{"formula": "MgNi2F6", "sg": "P-31m", "xc": "r2SCAN+U", "isochoric heat capacity (50 K) [J/(mol K)]": 19.8, "isochoric heat capacity (100 K) [J/(mol K)]": 72.9, "isochoric heat capacity (200 K) [J/(mol K)]": 152.1, "isochoric heat capacity (298 K) [J/(mol K)]": 185.4, "isochoric heat capacity (600 K) [J/(mol K)]": 213.3, "isochoric heat capacity (1000 K) [J/(mol K)]": 220.5}
{"formula": "Mo6Fe11C5", "sg": "C2/m", "xc": "DFT-r2SCAN", "energy above hull [meV/atom]": 139, "cohesive energy [eV/atom]": 5.54, "states at Fermi level [per eV per atom]": 0.57, "unenhanced Sommerfeld coefficient [mJ/(mol K²)]": 29.7, "density [g/cm³]": 8.44}
{"formula": "L12 CoPt3", "case": "uniaxial strain ε = +1.5% along [110]", "xc": "PBEsol+DMFT", "electronic heat capacity coefficient γ [mJ/(mol K²)]": 87.48}
{"formula": "CaRh2Al10", "sg": "Cmcm", "xc": "DFT-r2SCAN", "energy above hull [meV/atom]": 0.0, "cohesive energy [eV/atom]": 4.33, "states at Fermi level [per eV per atom]": 0.16, "unenhanced Sommerfeld coefficient [mJ/(mol K²)]": 4.8, "density [g/cm³]": 4.07}
{"formula": "MgCu2-type cerium dialuminide (CeAl2)", "xc": "DFT-r2SCAN", "energy above hull [meV/atom]": 0.0, "cohesive energy [eV/atom]": 4.24, "states at Fermi level [per eV per atom]": 1.00, "unenhanced Sommerfeld coefficient [mJ/(mol K²)]": 7.05, "density [g/cm³]": 5.05, "measured": "Sommerfeld coefficient = 135 mJ/(mol K²) (antiferromagnetically ordered state), density = 4.924 g/cm³ (X-ray density)"}
{"formula": "Ti2PdN", "sg": "P63/mmc", "xc": "PBEsol+DMFT", "electronic heat capacity coefficient γ [mJ/(mol K²)]": 9.060}
{"formula": "Zr3Cu2Si4", "sg": "C2/m", "xc": "DFT-r2SCAN", "energy above hull [meV/atom]": 36, "cohesive energy [eV/atom]": 5.51, "states at Fermi level [per eV per atom]": 0.21, "unenhanced Sommerfeld coefficient [mJ/(mol K²)]": 4.50, "density [g/cm³]": 6.01}
{"formula": "KBaB5O9", "sg": "P21/c", "xc": "DFT-r2SCAN", "isochoric heat capacity (50 K) [J/(mol K)]": 43, "isochoric heat capacity (100 K) [J/(mol K)]": 96, "isochoric heat capacity (200 K) [J/(mol K)]": 168, "isochoric heat capacity (298 K) [J/(mol K)]": 224, "isochoric heat capacity (600 K) [J/(mol K)]": 322, "isochoric heat capacity (1000 K) [J/(mol K)]": 366}
{"formula": "Cs3Cr2Br9", "sg": "P63/mmc", "xc": "r2SCAN+U+rVV10", "isochoric heat capacity (50 K) [J/(mol K)]": 185, "isochoric heat capacity (100 K) [J/(mol K)]": 274, "isochoric heat capacity (200 K) [J/(mol K)]": 325, "isochoric heat capacity (298 K) [J/(mol K)]": 337, "isochoric heat capacity (600 K) [J/(mol K)]": 346, "isochoric heat capacity (1000 K) [J/(mol K)]": 349}
{"formula": "Ti4MnFe", "sg": "P4/mmm", "xc": "DFT-r2SCAN", "energy above hull [meV/atom]": 40, "cohesive energy [eV/atom]": 4.52, "states at Fermi level [per eV per atom]": 0.44, "unenhanced Sommerfeld coefficient [mJ/(mol K²)]": 6.24, "density [g/cm³]": 5.66}
{"formula": "NiAuSe2", "sg": "P21/m", "xc": "DFT-r2SCAN", "energy above hull [meV/atom]": 23, "cohesive energy [eV/atom]": 3.52, "states at Fermi level [per eV per atom]": 0.33, "unenhanced Sommerfeld coefficient [mJ/(mol K²)]": 3.16, "density [g/cm³]": 8.38, "formation energy with spin-orbit coupling [eV/atom]": -0.226}
{"formula": "Zr5Ge3Te", "sg": "C2/c", "xc": "a learned potential, harmonic, on a structure that the potential relaxed and DFT didn't", "ratio of the lowest phonon gap's upper edge to its lower (1 if there is no gap) by a learned potential": 1, "zero-point energy by a learned potential [meV per atom]": 31.9, "vibrational entropy at 298 K by a learned potential [J/(mol K)]": 288.9}
{"formula": "Pt5AlSb", "sg": "P4/mmm", "xc": "DFT-r2SCAN", "energy above hull [meV/atom]": 0.0, "cohesive energy [eV/atom]": 5.51, "states at Fermi level [per eV per atom]": 0.16, "unenhanced Sommerfeld coefficient [mJ/(mol K²)]": 2.59, "density [g/cm³]": 15.98, "formation energy with spin-orbit coupling [eV/atom]": -0.529}
{"formula": "hexagonal close-packed thallium (Tl)", "xc": "DFT-r2SCAN", "energy above hull [meV/atom]": 0.0, "cohesive energy [eV/atom]": 2.08, "states at Fermi level [per eV per atom]": 0.41, "unenhanced Sommerfeld coefficient [mJ/(mol K²)]": 0.96, "density [g/cm³]": 11.28, "measured": "cohesive energy = 182 kJ/mol (hcp, atomisation energy), Sommerfeld coefficient = 1.47 mJ/(mol K²) (α, A3), density = 11.85 g/cm³ (α, hexagonal, 293 K)"}
{"formula": "ScHf2Al6", "sg": "P6/mmm", "xc": "DFT-r2SCAN", "energy above hull [meV/atom]": 85, "cohesive energy [eV/atom]": 4.69, "states at Fermi level [per eV per atom]": 0.33, "unenhanced Sommerfeld coefficient [mJ/(mol K²)]": 7.02, "density [g/cm³]": 5.90, "formation energy with spin-orbit coupling [eV/atom]": -0.432}
{"formula": "SrYAg10", "sg": "Pmmm", "xc": "DFT-r2SCAN", "energy above hull [meV/atom]": 47, "cohesive energy [eV/atom]": 3.02, "states at Fermi level [per eV per atom]": 0.51, "unenhanced Sommerfeld coefficient [mJ/(mol K²)]": 14.3, "density [g/cm³]": 8.30}
{"formula": "La2ScRh4P3", "sg": "P-4m2", "xc": "DFT-r2SCAN", "energy above hull [meV/atom]": 88, "cohesive energy [eV/atom]": 5.59, "states at Fermi level [per eV per atom]": 0.60, "unenhanced Sommerfeld coefficient [mJ/(mol K²)]": 14.2, "density [g/cm³]": 7.77}
{"formula": "Ni2CrTi3(PO4)6", "sg": "R3", "xc": "r2SCAN+U", "isochoric heat capacity (50 K) [J/(mol K)]": 68, "isochoric heat capacity (100 K) [J/(mol K)]": 216, "isochoric heat capacity (200 K) [J/(mol K)]": 443, "isochoric heat capacity (298 K) [J/(mol K)]": 580, "isochoric heat capacity (600 K) [J/(mol K)]": 774, "isochoric heat capacity (1000 K) [J/(mol K)]": 846}
{"formula": "YPtGa4", "sg": "P-1", "xc": "DFT-r2SCAN", "energy above hull [meV/atom]": 95, "cohesive energy [eV/atom]": 4.15, "states at Fermi level [per eV per atom]": 0.26, "unenhanced Sommerfeld coefficient [mJ/(mol K²)]": 3.66, "density [g/cm³]": 8.53, "formation energy with spin-orbit coupling [eV/atom]": -0.618}
{"formula": "LaCuSn", "sg": "F-43m", "xc": "DFT-r2SCAN", "energy above hull [meV/atom]": 10, "cohesive energy [eV/atom]": 4.35, "states at Fermi level [per eV per atom]": 0.07, "unenhanced Sommerfeld coefficient [mJ/(mol K²)]": 0.45, "density [g/cm³]": 7.00, "formation energy with spin-orbit coupling [eV/atom]": -0.659}
{"formula": "Y4GePSe2", "sg": "P2/m", "xc": "DFT-r2SCAN", "energy above hull [meV/atom]": 0.0, "cohesive energy [eV/atom]": 5.45, "states at Fermi level [per eV per atom]": 0.22, "unenhanced Sommerfeld coefficient [mJ/(mol K²)]": 4.16, "density [g/cm³]": 5.28}
{"formula": "corundum-type thulium(III) sulfide (Tm2S3)", "xc": "DFT-r2SCAN", "vibrational entropy (50 K) [J/(mol K)]": 20.0, "vibrational entropy (100 K) [J/(mol K)]": 57.0, "vibrational entropy (200 K) [J/(mol K)]": 120.5, "vibrational entropy (298 K) [J/(mol K)]": 165.0, "vibrational entropy (600 K) [J/(mol K)]": 248.5, "vibrational entropy (1000 K) [J/(mol K)]": 311.5}
{"formula": "Ti4MnAu3", "sg": "P4/mmm", "xc": "PBEsol+DMFT", "electronic heat capacity coefficient γ [mJ/(mol K²)]": 25.784}
{"formula": "TiSi2O6", "sg": "C2/c", "xc": "DFT-r2SCAN", "vibrational entropy (50 K) [J/(mol K)]": 4.5, "vibrational entropy (100 K) [J/(mol K)]": 23.4, "vibrational entropy (200 K) [J/(mol K)]": 73.8, "vibrational entropy (298 K) [J/(mol K)]": 122.4, "vibrational entropy (600 K) [J/(mol K)]": 240.3, "vibrational entropy (1000 K) [J/(mol K)]": 344.7}
{"formula": "cobalt(II) oxide (CoO)", "sg": "R-3m", "xc": "r2SCAN+U", "vibrational entropy (50 K) [J/(mol K)]": 1.4, "vibrational entropy (100 K) [J/(mol K)]": 8.2, "vibrational entropy (200 K) [J/(mol K)]": 26.2, "vibrational entropy (298 K) [J/(mol K)]": 41.4, "vibrational entropy (600 K) [J/(mol K)]": 73.0, "vibrational entropy (1000 K) [J/(mol K)]": 97.8, "measured": "CoO (NaCl type, Fm-3m): standard entropy = 12.65 cal/(mol K) (298 K)"}
{"formula": "Ti10NiSnSb4", "sg": "I422", "xc": "DFT-r2SCAN", "energy above hull [meV/atom]": 7, "cohesive energy [eV/atom]": 4.59, "states at Fermi level [per eV per atom]": 0.72, "unenhanced Sommerfeld coefficient [mJ/(mol K²)]": 27.2, "density [g/cm³]": 6.66, "formation energy with spin-orbit coupling [eV/atom]": -0.529}
{"formula": "LaMg2P2", "sg": "P-3m1", "xc": "DFT-r2SCAN", "energy above hull [meV/atom]": 0.0, "cohesive energy [eV/atom]": 3.98, "states at Fermi level [per eV per atom]": 0.33, "unenhanced Sommerfeld coefficient [mJ/(mol K²)]": 3.90, "density [g/cm³]": 3.71}
{"formula": "Mn3Co", "sg": "Pm-3m", "xc": "DFT-r2SCAN", "remark": "doubtful", "lowest optical phonon at the zone centre (negative if imaginary) [cm⁻¹]": 124.1, "mean linear thermal expansion coefficient at 300 K [10⁻⁶/K]": 9.092, "mean Grüneisen parameter at 300 K": 2.186, "heat capacity at constant pressure at 300 K [J/(mol K)]": 96.72, "entropy at 298.15 K [J/(mol K)]": 109.60}
{"formula": "hexagonal perovskite Ba3YbRu2O9", "xc": "DFT-r2SCAN", "energy above hull [meV/atom]": 0.0, "cohesive energy [eV/atom]": 5.55, "states at Fermi level [per eV per atom]": 0.11, "unenhanced Sommerfeld coefficient [mJ/(mol K²)]": 3.8, "density [g/cm³]": 7.16}
{"formula": "Y2TiO5", "sg": "Pnma", "xc": "r2SCAN, harmonic", "ratio of the lowest phonon gap's upper edge to its lower (1 if there is no gap) by r2SCAN": 1, "zero-point energy by r2SCAN [meV per atom]": 65.6, "vibrational entropy at 298 K by r2SCAN [J/(mol K)]": 145.6}
{"formula": "PtV2S6", "sg": "C2/m", "case": "uniaxial strain ε = +1% along [010]", "xc": "PBEsol+DMFT", "electronic heat capacity coefficient γ [mJ/(mol K²)]": 5.265}
{"formula": "Ni5InTe", "sg": "P4/mmm", "xc": "DFT-r2SCAN", "energy above hull [meV/atom]": 113, "cohesive energy [eV/atom]": 4.01, "states at Fermi level [per eV per atom]": 0.59, "unenhanced Sommerfeld coefficient [mJ/(mol K²)]": 9.73, "density [g/cm³]": 9.10, "formation energy with spin-orbit coupling [eV/atom]": -0.021}